Computed values

[r2SCAN] Zn5NbHf4 (#123): theoretical band gap with spin-orbit coupling = 0.00 eV
[r2SCAN] Ir/ZnS (110) Schottky contact: interface energy = 1.80 J/m²
[r²SCAN with spin–orbit coupling] WO5Te (#9), electrons in the conduction band: highest power factor over relaxation time (300 K) = 22 ×10¹⁰ W/(m K² s), highest power factor over relaxation time (600 K) = 36 ×10¹⁰ W/(m K² s), highest power factor over relaxation time (900 K) = 42 ×10¹⁰ W/(m K² s)
[r2SCAN] PtGe4 (#125): shear modulus = 30.2 GPa, Young's modulus = 81.2 GPa, Poisson ratio = 0.35, density = 9.01 g/cm³, hydrostatic bulk modulus = 87.0 GPa, universal anisotropy index = 1.3
[r²SCAN+rVV10] RbGeSbBr6 (#149): electron effective mass = 0.84 electron masses
[HSE06] Ca3IrC3N3 (#176): theoretical least direct gap = 1.79 eV, theoretical band gap with spin-orbit coupling = 1.43 eV
[rev-vdW-DF2] CaGaSn (P63/mmc): density = 4.97 g/cm³, energy above competing phases = -12 meV/atom, states at Fermi level = 0.12 per eV per atom
[r2SCAN] lithium zinc germanate (Li2ZnGeO4) (#7), 600 K: median free path (heat carriers) = 44 nm, median speed (heat carriers) = 3.1 km/s, median lifetime (heat carriers) = 12 ps
[r²SCAN+rVV10] cubic BaTe (100) with a cubic InP (110) overlayer: work of separation = 0.373 J/m², shortest distance across = 3.03 Å, interface dipole = 0.986 eV
[r2SCAN] Sr2C3 (Fdd2) (remark: elastically unstable): elastic constant (C11) = 115 GPa, elastic constant (C12) = 64.8 GPa, elastic constant (C13) = 16.2 GPa, elastic constant (C22) = 101 GPa, elastic constant (C23) = 32.7 GPa, elastic constant (C33) = 92.8 GPa
[r²SCAN with HSE06 band edges] Mo4BiCs5O16 (#15), niobium at the molybdenum position, 8f site, fractional coordinates 0.21, 0.31, 0.64 (remark: further charges may be stable): transition level above valence band (+2/+1) = 0.76 eV, transition level below conduction band (+2/+1) = 4.12 eV, transition level above valence band (0/-1) = 1.50 eV, transition level below conduction band (0/-1) = 3.37 eV
[HSE06] C12H8Br2O2S (#15): theoretical least direct gap = 4.36 eV, theoretical band gap with spin-orbit coupling = 4.30 eV
[r²SCAN+rVV10] PdMnTe2 (#160): magnetisation = 0.43 T, spin polarisation at Fermi level = 21 %
[GLLB-SC] selenium monosulfide (SeS) (#1), under biaxial strain of +2% in the (001) plane (remark: doubtful): electron effective mass = 1.26 electron masses
[r2SCAN] YLiCl4 (#88): mean Bader charge (Li) = 0.91 e, mean Bader charge (Y) = 2.22 e, mean Bader charge (Cl) = -0.78 e
[r2SCAN] cubic V4GaS8: absorption of a small sphere in water (400 to 700 nm) = 10 μm²/μm³, absorption of a small sphere in water (700 to 1350 nm) = 2.5 μm²/μm³
[r2SCAN] Sn2FeLa6S14 (#143): band centre from the valence band top (filled shells, Sn 5s) = -9.25 eV, electrons per atom (filled shells, Sn 5p) = 1.9, electrons per atom (filled shells, S 3p) = 4.7, band centre from the valence band top (filled shells, S 3p) = -2.95 eV
[r²SCAN with spin–orbit coupling] ordered GaAs0.25P0.75 (#215): undoped Seebeck coefficient (900 K) = 32 μV/K
[r2SCAN] Sc3MnN4 (#65): states at the Fermi level per eV per atom of its element (Mn 3d) = 0.23, states at the Fermi level per eV per atom of its element (Sc 3d) = 0.040, states at the Fermi level per eV per atom of its element (N 2p) = 0.070
[DD-RSH-CAM] Y3Al5O12 garnet, molybdenum at the aluminum position, Wyckoff position 16a (0, 0, 0): transition level above valence band (+3/+2) = 2.22 eV, transition level below conduction band (+3/+2) = 5.93 eV, transition level above valence band (+2/+1) = 3.23 eV, transition level below conduction band (+2/+1) = 4.91 eV, transition level above valence band (+1/0) = 4.38 eV, transition level below conduction band (+1/0) = 3.76 eV
[PBEsol] Pd3Fr2Te4 (#69), (110) facet, t_film = 8.9 Å: surface energy = 0.58 J/m²
[r2SCAN] CaPt3P (P4/nmm): rms displacement at 298 K (Ca, c) = 0.130 Å, rms displacement at 298 K (Ca, perpendicular to c) = 0.088 Å, rms displacement at 298 K (Pt, c) = 0.075 Å, rms displacement at 298 K (Pt, perpendicular to c) = 0.092 Å, rms displacement at 298 K (P, c) = 0.066 Å, rms displacement at 298 K (P, perpendicular to c) = 0.076 Å
[r²SCAN+rVV10] ThAgLi2Cl8 (#2): hole mass (at 3° from [1−10]) = 2.2 m_e, hole mass (at 4° from [11−1]) = 7.1 m_e
[BEEF-vdW] Pd5Ni5Ta2 (#47), -2% uniaxial deformation along [010]: density of states within about 0.4 eV of the Fermi level = 0.789 states/eV per atom, energy relative to the unstrained cell = 2.716 meV/atom, uniaxial stress, positive in tension = -3.048 GPa
[r2SCAN] SnCr4Se8 (#216): formation energy = -0.73 eV per atom
[r²SCAN with HSE06 band edges] SnHgCu2Se3S (#8), magnesium at the copper position, at the defect's most favorable μ limit: formation energy with Fermi level at valence band top (charge +1) = 0.05 eV, formation energy with Fermi level at valence band top (charge 0) = 0.45 eV
[r2SCAN] Ir3FeBa2O12 (#166): states at the Fermi level per eV per atom of its element (Ba 5d) = 0.037, states at the Fermi level per eV per atom of its element (Fe 3d) = 0.092, states at the Fermi level per eV per atom of its element (Ir 5d) = 0.63, states at the Fermi level per eV per atom of its element (O 2p) = 0.16
[r2SCAN] GaIn11Ba (#12): elastic constant (C44) = 9.7 GPa, elastic constant (C55) = 6.8 GPa, elastic constant (C66) = 8.3 GPa, elastic constant (C15) = -5.1 GPa, elastic constant (C25) = -1.9 GPa, elastic constant (C35) = -1.1 GPa
[r²SCAN+rVV10] C12H8FeN4S2 (C2/c): electron mass within layers = 1.2 m_e, electron density of states mass = 3.3 m_e, effective density of conduction states at 300 K = 1.5e+20 per cm³, distance to the next conduction band = 0.00 eV, hole mass = 2.8 m_e, hole mass within layers = 1.9 m_e
[r²SCAN+rVV10] GaInZnSe3S (#1): elastic constant (C44) = 35.2 GPa, elastic constant (C55) = 34.9 GPa, elastic constant (C66) = 30.7 GPa, elastic constant (C14) = 0.3 GPa, elastic constant (C15) = 3.2 GPa, elastic constant (C16) = -1.9 GPa
[r2SCAN] TaSr2N3 (#15): highest polar longitudinal frequency = 966 cm-1
[PBEsol+DMFT] Ni5Cr (#123): largest lasting moment of a d shell in the paramagnet = 0.455 μB, largest instantaneous moment of a d shell = 2.118 μB, mass enhancement of the quasiparticles = 1.959